* baddeleyite-type HfO<sub>2</sub>, S<sub>O</sub>–F<sub>i</sub>: HSE (remark: S_O–F_i can rearrange into a lower defect; the host may rearrange around F_i(0); F_i can rearrange into a lower defect) binding energy (positive if they attract) (S_O(+2) + F_i(0) → S_O–F_i(+2)) 2.46 eV
* FeNi<sub>3</sub>(001) surface (C2/m, no. 12), outermost layer half a layer of Ni, subsurface Ni and Fe: r²SCAN surface energy 2.54 J/m²